{"formula": "Cu4PbP10", "sg": "R3m", "xc": "r2SCAN meta-GGA", "bulk/shear modulus ratio": 1.44, "longitudinal sound velocity [km/s]": 5.74, "transverse wave speed c_T [km/s]": 3.44, "average sound velocity [km/s]": 3.81, "characteristic Debye temperature Θ [K]": 428, "minimum lattice contribution to the thermal conductivity [W/m-K]": 1.0}
{"formula": "ordered Hf0.5Ti0.5C", "sg": "P4/mmm", "xc": "r2SCAN meta-GGA", "remark": "metallic, and in good metals electrons carry most of the heat", "bulk/shear modulus ratio": 1.30, "longitudinal sound velocity [km/s]": 7.41, "transverse wave speed c_T [km/s]": 4.57, "average sound velocity [km/s]": 5.04, "characteristic Debye temperature Θ [K]": 667, "minimum lattice contribution to the thermal conductivity [W/m-K]": 1.8}
{"formula": "Sc3Mg3PdAu2", "sg": "P-62m", "xc": "r2SCAN meta-GGA", "remark": "metallic, and in good metals electrons carry most of the heat", "bulk/shear modulus ratio": 4.76, "longitudinal sound velocity [km/s]": 4.08, "transverse wave speed c_T [km/s]": 1.65, "average sound velocity [km/s]": 1.87, "characteristic Debye temperature Θ [K]": 206, "minimum lattice contribution to the thermal conductivity [W/m-K]": 0.56}
{"formula": "V2RuB2", "sg": "Cmmm", "xc": "r2SCAN meta-GGA", "remark": "metallic, and in good metals electrons carry most of the heat", "bulk/shear modulus ratio": 1.39, "longitudinal sound velocity [km/s]": 8.74, "transverse wave speed c_T [km/s]": 5.30, "average sound velocity [km/s]": 5.86, "characteristic Debye temperature Θ [K]": 811, "minimum lattice contribution to the thermal conductivity [W/m-K]": 2.3}
{"formula": "Sc2HfZn3", "sg": "P4/mmm", "xc": "r2SCAN meta-GGA", "remark": "metallic, and in good metals electrons carry most of the heat", "bulk/shear modulus ratio": 1.85, "longitudinal sound velocity [km/s]": 4.79, "transverse wave speed c_T [km/s]": 2.69, "average sound velocity [km/s]": 2.99, "characteristic Debye temperature Θ [K]": 339, "minimum lattice contribution to the thermal conductivity [W/m-K]": 0.82}
{"formula": "Hf4SbAsP2", "sg": "P-6m2", "xc": "r2SCAN meta-GGA", "remark": "metallic, and in good metals electrons carry most of the heat", "bulk/shear modulus ratio": 1.69, "longitudinal sound velocity [km/s]": 4.88, "transverse wave speed c_T [km/s]": 2.81, "average sound velocity [km/s]": 3.12, "characteristic Debye temperature Θ [K]": 344, "minimum lattice contribution to the thermal conductivity [W/m-K]": 0.80}
{"formula": "Fe2GaSi", "sg": "P4/mmm", "xc": "r2SCAN meta-GGA", "remark": "metallic, and in good metals electrons carry most of the heat", "bulk/shear modulus ratio": 1.90, "longitudinal sound velocity [km/s]": 7.08, "transverse wave speed c_T [km/s]": 3.93, "average sound velocity [km/s]": 4.38, "characteristic Debye temperature Θ [K]": 589, "minimum lattice contribution to the thermal conductivity [W/m-K]": 1.7}
{"formula": "BaSrInSn", "sg": "Amm2", "xc": "r2SCAN meta-GGA", "remark": "metallic, and in good metals electrons carry most of the heat", "bulk/shear modulus ratio": 1.49, "longitudinal sound velocity [km/s]": 3.36, "transverse wave speed c_T [km/s]": 2.00, "average sound velocity [km/s]": 2.22, "characteristic Debye temperature Θ [K]": 196, "minimum lattice contribution to the thermal conductivity [W/m-K]": 0.36}
{"formula": "NiRuZnGa", "sg": "Pmmm", "xc": "r2SCAN meta-GGA", "remark": "metallic, and in good metals electrons carry most of the heat", "bulk/shear modulus ratio": 2.11, "longitudinal sound velocity [km/s]": 5.76, "transverse wave speed c_T [km/s]": 3.10, "average sound velocity [km/s]": 3.46, "characteristic Debye temperature Θ [K]": 443, "minimum lattice contribution to the thermal conductivity [W/m-K]": 1.2}
{"formula": "NiTi3S6", "sg": "P-31c", "xc": "r2SCAN meta-GGA", "remark": "metallic, and in good metals electrons carry most of the heat", "bulk/shear modulus ratio": 1.33, "longitudinal sound velocity [km/s]": 6.01, "transverse wave speed c_T [km/s]": 3.68, "average sound velocity [km/s]": 4.06, "characteristic Debye temperature Θ [K]": 469, "minimum lattice contribution to the thermal conductivity [W/m-K]": 1.1}
{"formula": "Y5TaN6", "sg": "C2/m", "xc": "r2SCAN meta-GGA", "remark": "metallic, and in good metals electrons carry most of the heat", "bulk/shear modulus ratio": 1.36, "longitudinal sound velocity [km/s]": 7.30, "transverse wave speed c_T [km/s]": 4.45, "average sound velocity [km/s]": 4.91, "characteristic Debye temperature Θ [K]": 612, "minimum lattice contribution to the thermal conductivity [W/m-K]": 1.6}
{"formula": "Y2PtN2", "sg": "I4/mmm", "xc": "r2SCAN meta-GGA", "bulk/shear modulus ratio": 1.79, "longitudinal sound velocity [km/s]": 5.68, "transverse wave speed c_T [km/s]": 3.22, "average sound velocity [km/s]": 3.58, "characteristic Debye temperature Θ [K]": 432, "minimum lattice contribution to the thermal conductivity [W/m-K]": 1.1}
{"formula": "PrSc3(BO3)4", "sg": "C2/c", "xc": "r2SCAN meta-GGA", "bulk/shear modulus ratio": 3.01, "longitudinal sound velocity [km/s]": 7.72, "transverse wave speed c_T [km/s]": 3.71, "average sound velocity [km/s]": 4.17, "characteristic Debye temperature Θ [K]": 557, "minimum lattice contribution to the thermal conductivity [W/m-K]": 1.7}
{"formula": "Ca2BiGaO6", "sg": "P21/c", "xc": "r2SCAN meta-GGA", "bulk/shear modulus ratio": 2.04, "longitudinal sound velocity [km/s]": 6.38, "transverse wave speed c_T [km/s]": 3.47, "average sound velocity [km/s]": 3.87, "characteristic Debye temperature Θ [K]": 502, "minimum lattice contribution to the thermal conductivity [W/m-K]": 1.4}
{"formula": "BaV8O16", "sg": "P-1", "xc": "r2SCAN+U", "bulk/shear modulus ratio": 2.73, "longitudinal sound velocity [km/s]": 6.83, "transverse wave speed c_T [km/s]": 3.39, "average sound velocity [km/s]": 3.80, "characteristic Debye temperature Θ [K]": 500, "minimum lattice contribution to the thermal conductivity [W/m-K]": 1.5}
{"formula": "MgZnTe2", "sg": "R3m", "xc": "r2SCAN+rVV10", "bulk/shear modulus ratio": 2.53, "longitudinal sound velocity [km/s]": 3.80, "transverse wave speed c_T [km/s]": 1.94, "average sound velocity [km/s]": 2.17, "characteristic Debye temperature Θ [K]": 206, "minimum lattice contribution to the thermal conductivity [W/m-K]": 0.44}
{"formula": "C14H15N3O", "sg": "P21", "xc": "r2SCAN+rVV10", "bulk/shear modulus ratio": 2.48, "longitudinal sound velocity [km/s]": 3.85, "transverse wave speed c_T [km/s]": 1.97, "average sound velocity [km/s]": 2.21, "characteristic Debye temperature Θ [K]": 318, "minimum lattice contribution to the thermal conductivity [W/m-K]": 1.0}
{"formula": "SrCa2BiP", "sg": "P4/mmm", "xc": "r2SCAN+rVV10", "bulk/shear modulus ratio": 1.36, "longitudinal sound velocity [km/s]": 4.34, "transverse wave speed c_T [km/s]": 2.65, "average sound velocity [km/s]": 2.92, "characteristic Debye temperature Θ [K]": 270, "minimum lattice contribution to the thermal conductivity [W/m-K]": 0.52}
{"formula": "C5H8CuO5", "sg": "P21/c", "xc": "r2SCAN+rVV10", "bulk/shear modulus ratio": 1.99, "longitudinal sound velocity [km/s]": 4.38, "transverse wave speed c_T [km/s]": 2.40, "average sound velocity [km/s]": 2.68, "characteristic Debye temperature Θ [K]": 390, "minimum lattice contribution to the thermal conductivity [W/m-K]": 1.2}
{"formula": "Hf6AuIn", "sg": "Pm-3", "xc": "r2SCAN meta-GGA", "remark": "metallic, and in good metals electrons carry most of the heat", "bulk/shear modulus ratio": 1.78, "longitudinal sound velocity [km/s]": 3.92, "transverse wave speed c_T [km/s]": 2.23, "average sound velocity [km/s]": 2.47, "characteristic Debye temperature Θ [K]": 268, "minimum lattice contribution to the thermal conductivity [W/m-K]": 0.62}
{"formula": "MnTi3O8", "sg": "P63mc", "xc": "r2SCAN+U", "bulk/shear modulus ratio": 1.89, "longitudinal sound velocity [km/s]": 7.88, "transverse wave speed c_T [km/s]": 4.38, "average sound velocity [km/s]": 4.88, "characteristic Debye temperature Θ [K]": 654, "minimum lattice contribution to the thermal conductivity [W/m-K]": 1.9}
{"formula": "FeRh3Al4", "sg": "P4/mmm", "xc": "r2SCAN meta-GGA", "remark": "metallic, and in good metals electrons carry most of the heat", "bulk/shear modulus ratio": 1.70, "longitudinal sound velocity [km/s]": 6.68, "transverse wave speed c_T [km/s]": 3.83, "average sound velocity [km/s]": 4.26, "characteristic Debye temperature Θ [K]": 540, "minimum lattice contribution to the thermal conductivity [W/m-K]": 1.4}
{"formula": "Sc12ZnIn3", "sg": "P4/mmm", "xc": "r2SCAN meta-GGA", "remark": "metallic, and in good metals electrons carry most of the heat", "bulk/shear modulus ratio": 1.57, "longitudinal sound velocity [km/s]": 5.22, "transverse wave speed c_T [km/s]": 3.06, "average sound velocity [km/s]": 3.40, "characteristic Debye temperature Θ [K]": 357, "minimum lattice contribution to the thermal conductivity [W/m-K]": 0.79}
{"formula": "Mg2Rh6N", "sg": "Fm-3m", "xc": "r2SCAN meta-GGA", "remark": "metallic, and in good metals electrons carry most of the heat", "bulk/shear modulus ratio": 2.24, "longitudinal sound velocity [km/s]": 6.00, "transverse wave speed c_T [km/s]": 3.18, "average sound velocity [km/s]": 3.55, "characteristic Debye temperature Θ [K]": 445, "minimum lattice contribution to the thermal conductivity [W/m-K]": 1.2}
{"formula": "Ca5Al4", "sg": "C2/m", "xc": "r2SCAN meta-GGA", "remark": "metallic, and in good metals electrons carry most of the heat", "bulk/shear modulus ratio": 1.68, "longitudinal sound velocity [km/s]": 5.59, "transverse wave speed c_T [km/s]": 3.22, "average sound velocity [km/s]": 3.58, "characteristic Debye temperature Θ [K]": 345, "minimum lattice contribution to the thermal conductivity [W/m-K]": 0.70}
{"formula": "AgBiSn2S4", "sg": "P2/m", "xc": "r2SCAN meta-GGA", "remark": "metallic, and in good metals electrons carry most of the heat", "bulk/shear modulus ratio": 2.54, "longitudinal sound velocity [km/s]": 4.00, "transverse wave speed c_T [km/s]": 2.03, "average sound velocity [km/s]": 2.28, "characteristic Debye temperature Θ [K]": 237, "minimum lattice contribution to the thermal conductivity [W/m-K]": 0.55}
{"formula": "ScCoC", "sg": "P42/mmc", "xc": "r2SCAN meta-GGA", "remark": "metallic, and in good metals electrons carry most of the heat", "bulk/shear modulus ratio": 2.05, "longitudinal sound velocity [km/s]": 7.13, "transverse wave speed c_T [km/s]": 3.88, "average sound velocity [km/s]": 4.33, "characteristic Debye temperature Θ [K]": 548, "minimum lattice contribution to the thermal conductivity [W/m-K]": 1.5}
{"formula": "Y5W2C7", "sg": "Cmmm", "xc": "r2SCAN meta-GGA", "remark": "metallic, and in good metals electrons carry most of the heat", "bulk/shear modulus ratio": 1.71, "longitudinal sound velocity [km/s]": 6.19, "transverse wave speed c_T [km/s]": 3.54, "average sound velocity [km/s]": 3.94, "characteristic Debye temperature Θ [K]": 480, "minimum lattice contribution to the thermal conductivity [W/m-K]": 1.2}
{"formula": "Pd6CuBi", "sg": "P4/mmm", "xc": "r2SCAN meta-GGA", "remark": "metallic, and in good metals electrons carry most of the heat", "bulk/shear modulus ratio": 4.64, "longitudinal sound velocity [km/s]": 4.10, "transverse wave speed c_T [km/s]": 1.68, "average sound velocity [km/s]": 1.90, "characteristic Debye temperature Θ [K]": 226, "minimum lattice contribution to the thermal conductivity [W/m-K]": 0.66}
{"formula": "ordered SnSe0.8S0.2", "sg": "I4/mmm", "xc": "r2SCAN+rVV10", "bulk/shear modulus ratio": 1.75, "longitudinal sound velocity [km/s]": 4.08, "transverse wave speed c_T [km/s]": 2.32, "average sound velocity [km/s]": 2.58, "characteristic Debye temperature Θ [K]": 259, "minimum lattice contribution to the thermal conductivity [W/m-K]": 0.55}
{"formula": "Ag2CdSnSe2S2", "sg": "C2", "xc": "r2SCAN+rVV10", "bulk/shear modulus ratio": 4.41, "longitudinal sound velocity [km/s]": 3.64, "transverse wave speed c_T [km/s]": 1.52, "average sound velocity [km/s]": 1.72, "characteristic Debye temperature Θ [K]": 173, "minimum lattice contribution to the thermal conductivity [W/m-K]": 0.43}
{"formula": "C24H24I2S2Si2", "sg": "P-1", "xc": "r2SCAN+rVV10", "bulk/shear modulus ratio": 2.98, "longitudinal sound velocity [km/s]": 2.91, "transverse wave speed c_T [km/s]": 1.40, "average sound velocity [km/s]": 1.57, "characteristic Debye temperature Θ [K]": 208, "minimum lattice contribution to the thermal conductivity [W/m-K]": 0.62}